DFT results

We ran r²SCAN with spin–orbit coupling on Ta3Sb (space group Pm-3n) (remark: The undoped crystal's own electrons and holes change the coefficient by 10 μV/K or more up to 10²¹ per cm³ at 300 K, up to 10²¹ at 600 K and up to 10²¹ at 900 K, and the second set's often at heavier doping and lower temperature too. Those values hang on the overlap, and on giving electrons and holes the same relaxation time. HSE06 gives these bands no gap) and found that its undoped conductivity over relaxation time (300 K) is 65 ×10¹⁸ per Ω m s, its undoped conductivity over relaxation time (600 K) is 73 ×10¹⁸ per Ω m s and its undoped conductivity over relaxation time (900 K) is 84 ×10¹⁸ per Ω m s.
We ran r²SCAN+U+rVV10 on MnPbCsCl6 (space group P1) and found that its electrons per atom (filled shells, Cs 5p) is 6.0, its band centre from the valence band top (filled shells, Cs 5p) is -6.25 eV, its electrons per atom (filled shells, Pb 6s) is 1.9, its band centre from the valence band top (filled shells, Pb 6s) is -6.39 eV, its electrons per atom (filled shells, Pb 6p) is 1.2 and its electrons per atom (filled shells, Mn 3d) is 5.1.
When W3TaC2N2 (space group Cm) is calculated with PET-MAD-S 1.6 (machine-learned potential), the volume is 11 Å³ per atom.
We ran r²SCAN+rVV10 on La2GeCl2 (space group R-3m) and found that its calculated band gap is 0.6 eV.
We ran r2SCAN on antiperovskite AlSc3C (space group Pm-3m) (remark: may be too low, without LO-TO splitting) and found that its highest phonon frequency is 582 cm-1.
We ran r2SCAN on CaIr2SiAs (space group P4/nmm) and found that its mean Bader basin volume (Ca) is 12.7 Å³, its mean Bader basin volume (Ir) is 23.3 Å³, its mean Bader basin volume (Si) is 11.3 Å³ and its mean Bader basin volume (As) is 16.3 Å³.
We ran r2SCAN on Ru6Zr5Mg (space group Immm) and found that its elastic constant (C44) is 72.5 GPa, its elastic constant (C55) is 116 GPa and its elastic constant (C66) is 73.2 GPa.
We ran HSE06 on the (010) face of thallium trifluoride (space group Pnma) (d_slab = 10.6 Å) and found that its calculated band gap is 3.5 eV.
When ordered ZnSn0.5Ge0.5As2 (space group I-4) is calculated with r²SCAN with spin–orbit coupling (remark: The undoped crystal's own electrons and holes change the coefficient by 10 μV/K or more up to 10¹⁸ per cm³ at 600 K and up to 10¹⁹ at 900 K, and the second set's often at heavier doping and lower temperature too. Those values, of which some even have their sign reversed, hang on the gap, and on giving electrons and holes the same relaxation time. r2SCAN usually makes a gap too narrow. HSE06 gives these bands a gap of 0.82 eV), the undoped Seebeck coefficient (a, 300 K) is -506 μV/K, the undoped Seebeck coefficient (a, 600 K) is -244 μV/K, the undoped Seebeck coefficient (a, 900 K) is -170 μV/K, the undoped Seebeck coefficient (c, 300 K) is -494 μV/K, the undoped Seebeck coefficient (c, 600 K) is -235 μV/K and the undoped Seebeck coefficient (c, 900 K) is -152 μV/K.
We ran r2SCAN on Zn3Sn2O7 (space group Cmc21) and found that its mean phonon frequency (Zn) is 177 cm-1, its mean phonon frequency (Sn) is 211 cm-1 and its mean phonon frequency (O) is 447 cm-1.
We ran r2SCAN on dihafnium nitride (space group P4_2/mnm) and found that its volume is 15 Å³ per atom.
When LuInTeSe (space group Cm) is calculated with PET-OMAD-S (machine-learned potential), the bulk modulus is 26 GPa.